{"compound": "MoRu7", "space_group": "No. 187", "method": "r²SCAN", "TCR at room temperature [% per K]": 0.38, "specific electrical resistance at 77 K [μΩ cm]": 1.4, "electrical resistivity ρ at room temperature of a 8 nm wire oriented along the most favourable of the three axes [μΩ cm]": 18, "electronic mean free path λ at room temperature weighted by contribution to the current [nm]": 7.6, "Drude lifetime τ_D at room temperature [fs]": 9.8, "Wiedemann–Franz estimate of κ_e at room temperature [W/m·K]": 56}